Simulation summary

Q: What does r²SCAN+rVV10 give for Cs2LiScSb2 (space group Ibam)?
A: The hole mass along the a-axis is 0.50 m₀, the c-axis hole mass mh,c is 0.68 m₀ and the hole effective mass along the b axis is 22 m₀.

Task: estimate the r²SCAN result for NaAg5F6 (space group C2/m).
Answer: hole mass along an axis tilted 3° from [10−1] 0.89 m₀, hole mass along an axis tilted 9° from [101] 7.3 m₀ and hole effective mass along the b axis 9.3 m₀

Q: What does r²SCAN+rVV10 give for C30H34O8 (space group C2)?
A: The hole mass along the a-axis is 3.0 m₀ and the hole effective mass along the b axis is 19 m₀.

Q: What does r²SCAN+rVV10 give for C14H14IN3O2 (space group P-1)?
A: The mh* (6° from a) is 14 m₀.

Task: estimate the r²SCAN result for NaAgO (space group I4/mmm).
Answer: mh (∥ ab) 7.6 m₀ and c-axis hole mass mh,c 2.6 m₀

Task: estimate the r²SCAN+rVV10 result for PbCdI4 (space group C2/m).
Answer: hole effective mass at 10 degrees from the direction perpendicular to the ab plane 0.57 m₀, mh* (10° from a) 1.4 m₀ and hole effective mass along the b axis 1.4 m₀

Task: estimate the r²SCAN+U result for Ca4Mn4O11 (space group P2_1).
Answer: c-axis hole mass mh,c 8.6 m₀ and hole effective mass along the b axis 15 m₀

Q: What does r²SCAN give for MgCdS2 (space group C2/m)?
A: The mh* (14° from a) is 0.57 m₀, the hole effective mass along the b axis is 1.9 m₀ and the hole effective mass at 14 degrees from the direction perpendicular to the ab plane is 4.4 m₀.

Q: What does r²SCAN+rVV10 give for C13H14MnNO3 (space group C2)?
A: The hole effective mass along the b axis is 7.7 m₀.

Task: estimate the r²SCAN+rVV10 result for SrCd2Br6·8H2O (space group P2_12_12).
Answer: hole mass along the a-axis 1.6 m₀, c-axis hole mass mh,c 4.9 m₀ and hole effective mass along the b axis 19 m₀

Q: What does r²SCAN+U give for KNiVO4·H2O (space group Pmn2_1)?
A: The hole mass along the a-axis is 3.7 m₀ and the c-axis hole mass mh,c is 10 m₀.

Q: What does r²SCAN+U give for SrFe(PO4)F2 (space group P21/c)?
A: The effective hole mass mh parallel to [10−1] is 3.1 m₀, the hole effective mass along the b axis is 5.4 m₀ and the hole mass along an axis tilted 24° from [101] is 16 m₀.

Q: What does r²SCAN+U give for NiSb2O4 (space group P4_2/mbc)?
A: The mh (∥ ab) is 12 m₀ and the c-axis hole mass mh,c is 0.97 m₀.

Q: What does r²SCAN+rVV10 give for CsSmGeSe4 (space group P2_12_12_1)?
A: The hole effective mass along the b axis is 0.29 m₀, the hole mass along the a-axis is 3.1 m₀ and the c-axis hole mass mh,c is 11 m₀.

Q: What does r²SCAN+U+rVV10 give for Cu2MnBr4 (space group I-42m)?
A: The mh (∥ ab) is 1.7 m₀ and the c-axis hole mass mh,c is 2.8 m₀.

Q: What does r²SCAN+rVV10 give for Rb2K2HgBi2 (space group R-3m)?
A: The mh (∥ ab) is 1.8 m₀ and the c-axis hole mass mh,c is 2.3 m₀.